Cd6GeO8 (space group Fm-3m, cubic) by HSE06 -> calculated least direct gap 1.43 eV, calculated band gap with spin-orbit coupling 1.41 eV
SrCaMgSbAs (space group Cmc21) by r2SCAN+rVV10 and r2SCAN (remark: signs depend on the cell's orientation) -> piezoelectric strain coefficient (d15) 4.0 pC/N, piezoelectric strain coefficient (d24) 8.1 pC/N, piezoelectric strain coefficient (d31) -2.5 pC/N, piezoelectric strain coefficient (d32) 4.4 pC/N, piezoelectric strain coefficient (d33) -1.1 pC/N
SnHgBaS4 (space group Pnn2, orthorhombic) by r2SCAN+rVV10 shifted to the HSE06 gap -> refractive index at 589 nm (along a) 2.42, refractive index at 589 nm (along b) 2.38, refractive index at 589 nm (along c) 2.60
Ga4ZnAs4S (space group R3m, rhombohedral), (01-120) face, Ga4ZnAs4S termination above Ga4ZnAs4S, from the bulk band edges by r2SCAN -> surface electron affinity 4.14 eV